DFT results

amorphous Al$_{0.54}$Mg$_{0.37}$Si$_{0.09}$O$_{1.36}$ by DFT (r2SCAN) (remark: a learned potential made the glass) → static dielectric constant 8.795
amorphous Si71B13Al8Sr8 oxynitride with 62% N by DFT (r2SCAN) (remark: a learned potential made the glass) → static dielectric constant 8.259
amorphous Si$_{0.55}$B$_{0.36}$Al$_{0.09}$O$_{1.775}$ by DFT (r2SCAN) (remark: a learned potential made the glass) → static dielectric constant 3.977
amorphous Si57B25P18 oxide by DFT (r2SCAN) (remark: a learned potential made the glass) → static dielectric constant 3.912
amorphous SiAlO$_x$N$_y$ (Si:Al = 59:41, O:N = 46:54) by DFT (r2SCAN) (remark: a learned potential made the glass) → static dielectric constant 8.101
amorphous Ge17Sn14Se69 by DFT (r2SCAN) (remark: a learned potential made the glass) → static dielectric constant 11.199
amorphous As$_{36}$Ge$_5$Se$_{59}$ by DFT (r2SCAN) (remark: a learned potential made the glass) → static dielectric constant 10.130
amorphous Zr74La26 oxide by DFT (r2SCAN) (remark: a learned potential made the glass) → static dielectric constant 23.879
amorphous ZrAlSiHfO$_x$N$_y$ (Zr:Al:Si:Hf = 52:24:19:5, O:N = 64:36) by DFT (r2SCAN) (remark: a learned potential made the glass) → static dielectric constant 18.253
amorphous Ga40Sn40In20 oxide by DFT (r2SCAN) (remark: a learned potential made the glass) → static dielectric constant 13.851
amorphous Sn58Ga33Ge9 oxide by DFT (r2SCAN) (remark: a learned potential made the glass) → static dielectric constant 13.200